DFT results

CeBiOS2 [P4/nmm] by r2SCAN+rVV10 -> layer thickness between outermost atomic planes 10.26 angstrom, interlayer spacing in the crystal 13.59 angstrom, d_min (interlayer, atom to atom) 3.26 angstrom
La2PdPtZn [P21/m] by r²SCAN -> partial DOS of La 5d states at E_F per eV and La atom 0.87, partial DOS of La 4f states at E_F per eV and La atom 0.096, partial DOS of Pd 4d states at E_F per eV and Pd atom 0.11, partial DOS of Pt 5d states at E_F per eV and Pt atom 0.12, partial DOS of Zn 3d states at E_F per eV and Zn atom 0.006
Pt9ZnZr2 [P4/mmm] by r²SCAN -> EFG V_zz (Zr) -0.33 ×10²¹ V/m², Zr quadrupolar asymmetry parameter η_Q 0.00, modulus of the zirconium nuclear quadrupole coupling e²Qq/h 1.42 MHz, highest Zr NQR frequency 0.426 MHz, EFG V_zz (Zn) 0.43 ×10²¹ V/m², Zn quadrupolar asymmetry parameter η_Q 0.00
GaO3Sc [P63/mmc], hole carriers by r2SCAN + SOC -> absolute Seebeck coefficient S(T = 900 K) at doping level N = 1e+18 cm⁻³ 812 uV/K, absolute Seebeck coefficient S(T = 900 K) at doping level N = 1e+19 cm⁻³ 614 uV/K, absolute Seebeck coefficient S(T = 900 K) at doping level N = 1e+20 cm⁻³ 418 uV/K, absolute Seebeck coefficient S(T = 900 K) at doping level N = 1e+21 cm⁻³ 242 uV/K
HfIrRhSn [F-43m] by SevenNet-0 (machine-learned potential) (remark: doubtful: the cell is unstable against strain in DFT) -> elastic modulus C11 159.3 GPa, elastic modulus C12 192.2 GPa, elastic modulus C44 34.24 GPa
FeTe2W [P3m1] by r2SCAN+rVV10 -> density of states at the Fermi level 0.011 per eV per atom
3R-AgGaO2, T/K = 600 by r²SCAN -> third- to second-order force ratio F_3/F_2 in percent at classical thermal displacements 24, four-phonon share of heat-carrying phonon scattering in per cent 19, 100 × κ_C/(κ_P + κ_C) 3
Mn3NiSc2(20-25) slab [R-3m] by r²SCAN -> specific surface energy 1.79 J/m2
PtSe2 [P-3m1] by PBE0 (remark: it relaxed far from the starting structure) -> highest Γ phonon frequency (with NAC) 244 1/cm
HfMn2Se6Tl3 [C2/m] by r2SCAN+rVV10 -> 6s orbital population per Tl atom (occupied states) 1.8, occupied Tl 6s band centre relative to E_F -4.94 eV, 6p orbital population per Tl atom (occupied states) 1.0, 3d orbital population per Mn atom (occupied states) 5.3, occupied Mn 3d band centre relative to E_F -3.21 eV, 5d orbital population per Hf atom (occupied states) 2.6
L21 GaHfPd2 by r²SCAN -> density 11.85 g/cm^3, energy above the lowest-energy combination of other phases 33 meV atom⁻¹, E_coh per atom 5.12 eV per atom, Fermi-level density of states 0.53 per eV per atom
Cu5Ni3 [P4mm], uniaxial strain ∥ [110]: -1% by r²SCAN -> near-Fermi-level density of states (DOS, window half-width ≈ 0.2 eV) 0.813 states/eV per atom, energy relative to the unstrained structure 0.933 meV atom⁻¹, uniaxial stress (tension positive) -2.119 GPa